DFT results

Compound & Space group & System & Theory & Remark & Result \\
\hline
BeZnSi₂As₄(102) surface & I4̄, #82 & - & r2SCAN+rVV10 & - & γ_surf 1.06 J m-2 \\
BaSrPuO₆ & P312, #149 & - & r2SCAN meta-GGA & - & 2p-projected electron count per O site in the occupied bands 4.7; band center ε_2p − E_VBM of occupied O states -1.82 eV \\
Y3MnGaS7 & P63 & (10-10) surface, ending in half a plane of Mn over S & r2SCAN meta-GGA & - & atom-projected moment m of the Mn atoms closest to the surface 3.94 μ_B \\
amorphous Al79Ti14La7 oxide & - & - & r2SCAN+rVV10 & a learned potential made the glass; this method failed its lab check; its conductivities tend to be low & 100 K thermal conductivity by the Allen-Feldman (AF) method 0.508 W/mK; 150 K thermal conductivity by the Allen-Feldman (AF) method 0.802 W/mK; 200 K thermal conductivity by the Allen-Feldman (AF) method 1.03 W/mK; 250 K thermal conductivity by the Allen-Feldman (AF) method 1.19 W/mK; 400 K thermal conductivity by the Allen-Feldman (AF) method 1.47 W/mK; 500 K thermal conductivity by the Allen-Feldman (AF) method 1.56 W/mK \\
C₂₆H₃₄N₂O₄ & P1, #1 & - & r2SCAN+rVV10 & - & atomic volume 8.6 Å^3/atom \\
Ba₂CuO₂F₂ & I4/mmm, #139 & - & HSE06 hybrid DFT & - & calculated direct band gap 3.53 eV \\
BaPr₂ZnS₅ & I4/mcm, #140 & at 300 K & r2SCAN meta-GGA & - & κph ∥ a 1.4 W/mK; κL,b 1.4 W/mK; lattice thermal conductivity κl in the c direction 1.3 W/mK \\
GeSb₂Se₄ & R3̄m, #166 & hole carriers & r2SCAN with spin–orbit coupling & The undoped crystal's own electrons and holes change the coefficient by 10 μV/K or more up to 10¹⁹ per cm³ at 600 K and up to 10¹⁹ at 900 K, and the second set's often at heavier doping and lower temperature too. Those values hang on the gap, and on giving electrons and holes the same relaxation time. r2SCAN usually makes a gap too narrow. HSE06 gives these bands a gap of 0.30 eV & Seebeck coefficient S at T = 600 K and doping concentration 1e+18 cm⁻³ 149 μV/K; Seebeck coefficient S at T = 600 K and doping concentration 1e+19 cm⁻³ 298 μV/K; Seebeck coefficient S at T = 600 K and doping concentration 1e+20 cm⁻³ 198 μV/K; Seebeck coefficient S at T = 600 K and doping concentration 1e+21 cm⁻³ 80 μV/K \\
lanthanum oxysulfate & I4̄2m, #121 & - & r2SCAN meta-GGA & - & in-plane (ab) hole effective mass 1.9 mₑ \\
barium tetraphosphate & P1̄, #2 & at 300 K & r2SCAN meta-GGA & - & κL along b in a single 100 nm grain 0.79 W/mK \\
CuPd(110)/tantalum(V) nitride (110) interface & - & - & r2SCAN+rVV10 with HSE06 band edges & - & Schottky barrier height for electrons 0.71 eV \\
BiCuMo₂O₈ & P1, #1 & - & r2SCAN with spin–orbit coupling & The undoped crystal's own electrons and holes change the coefficient by 10 μV/K or more up to 10¹⁸ per cm³ at 600 K and up to 10²⁰ at 900 K, and the second set's often at heavier doping and lower temperature too. Those values, of which some even have their sign reversed, hang on the gap, and on giving electrons and holes the same relaxation time. r2SCAN usually makes a gap too narrow. HSE06 gives these bands a gap of 1.65 eV; The holes are so heavy that they may hop rather than move in bands, which the calculation assumes & intrinsic carrier concentration ni at T = 600 K 1.7e+17 cm^-3; intrinsic carrier concentration ni at T = 900 K 5.7e+18 cm^-3 \\
SnZnSe2 & R3m & at 1 GPa & r2SCAN+D3(BJ) & - & lowest zone-centre optic mode frequency (negative when imaginary) 38.36 cm⁻¹ \\
SrBi(BO3)2 & C2/c & - & r2SCAN meta-GGA & has imaginary modes & minimum phonon frequency (negative if imaginary) -270 cm⁻¹ \\
Cs₂RhCl₂F₄ & I4/mmm, #139 & - & r2SCAN meta-GGA & - & μ_Rh 0.60 μ_B; μ_F 0.06 μ_B \\
Pt15Zn4Sn & P4/mmm & 119Sn Mössbauer spectrum & r2SCAN meta-GGA & - & isomeric shift of Sn referred to CaSnO₃ or SnO₂ 1.47 mm/s; electric quadrupole splitting at the tin nucleus -0.21 mm/s; principal component of the electric field gradient at the tin site 2.51 ×10²¹ V/m²; Sn quadrupolar asymmetry parameter ηQ 0.00 \\